Compound  Symmetry  Functional  Result
Ni2MnAl  I4/mmm  r2SCAN  quadrupole coupling size (Mn) 0.663 MHz; highest NQR line (Mn) 0.199 MHz; field gradient Vzz (Al) 0.21 ×10²¹ V/m²; field gradient's asymmetry (Al) 0.00; quadrupole coupling size (Al) 0.748 MHz; highest NQR line (Al) 0.224 MHz
B1 F3 O1 Sr1  P21/c, monoclinic  r2SCAN  quadrupole coupling size (B) 1.08 MHz; highest NQR line (B) 0.595 MHz; field gradient Vzz (O) 9.01 ×10²¹ V/m²; field gradient's asymmetry (O) 0.56; quadrupole coupling size (O) 5.58 MHz; highest NQR line (O) 1.59 MHz
In1 Nb6 S8  P-3, trigonal  r2SCAN  quadrupole coupling size (Nb) 22.7 MHz; highest NQR line (Nb) 3.65 MHz
ordered Ba0.5Sr0.5Pt4B  P6/mmm, hexagonal  r2SCAN  quadrupole coupling size (Sr) 72.4 MHz; highest NQR line (Sr) 12.1 MHz; field gradient's asymmetry (B) 0.00